r2SCAN predicts that rhombohedral Zn5Rh2 [No. 166] has a net moment of 0.00 μB/atom.